Calculated properties

r²SCAN gives tetragonal AlIr2HfCa (I-4m2, No. 119) an electric field gradient V_zz at Al of 0.86 ×10²¹ V/m², an asymmetry parameter of the electric field gradient at Al of 0.00, an unsigned quadrupole coupling constant (QCC) of Al of 3.04 MHz and a highest Al NQR frequency of 0.912 MHz. r2SCAN+U predicts that triclinic Hg2CuTlF8 (P-1, No. 2) has an electric field gradient V_zz at Tl of 14.3 ×10²¹ V/m², an asymmetry parameter of the electric field gradient at Tl of 0.92, an electric field gradient V_zz at Cu of -17.4 ×10²¹ V/m², an asymmetry parameter of the electric field gradient at Cu of 0.10, an unsigned quadrupole coupling constant (QCC) of Cu of 92.4 MHz and a highest Cu NQR frequency of 46.3 MHz. r²SCAN predicts that monoclinic TiCeBa2O6 (C2/m, No. 12) has an electric field gradient V_zz at Ba of -0.68 ×10²¹ V/m², an asymmetry parameter of the electric field gradient at Ba of 0.63, an unsigned quadrupole coupling constant (QCC) of Ba of 3.87 MHz, a highest Ba NQR frequency of 2.06 MHz, an electric field gradient V_zz at Ce of 0.50 ×10²¹ V/m² and an asymmetry parameter of the electric field gradient at Ce of 0.92. r²SCAN predicts that Ca3Mg2Al9 (Immm) has an electric field gradient V_zz at Mg of -0.40 ×10²¹ V/m², an asymmetry parameter of the electric field gradient at Mg of 0.24, an unsigned quadrupole coupling constant (QCC) of Mg of 1.95 MHz and a highest Mg NQR frequency of 0.577 MHz. r²SCAN gives cubic AgNi4Ta (F-43m, No. 216) an electric field gradient V_zz at Ta of 0.00 ×10²¹ V/m², an electric field gradient V_zz at Ni of -3.73 ×10²¹ V/m², an asymmetry parameter of the electric field gradient at Ni of 0.00, an unsigned quadrupole coupling constant (QCC) of Ni of 14.6 MHz, a highest Ni NQR frequency of 7.30 MHz and an electric field gradient V_zz at Ag of 0.00 ×10²¹ V/m². r2SCAN+rVV10 gives C16H22N2O4S (P1) an electric field gradient V_zz at S of 15.2 ×10²¹ V/m², an asymmetry parameter of the electric field gradient at S of 0.41, an unsigned quadrupole coupling constant (QCC) of S of 25.5 MHz and a highest S NQR frequency of 13.1 MHz. r2SCAN+rVV10 gives monoclinic SnGa2I8 (C2/m, No. 12) an electric field gradient V_zz at Ga of -2.85 ×10²¹ V/m², an asymmetry parameter of the electric field gradient at Ga of 0.03, an unsigned quadrupole coupling constant (QCC) of Ga of 11.8 MHz, a highest Ga NQR frequency of 5.90 MHz, an electric field gradient V_zz at Sn of -1.74 ×10²¹ V/m² and an asymmetry parameter of the electric field gradient at Sn of 0.59. r²SCAN predicts that monoclinic SnIn15O24 (C2, No. 5) has an electric field gradient V_zz at Sn of -4.92 ×10²¹ V/m² and an asymmetry parameter of the electric field gradient at Sn of 0.81.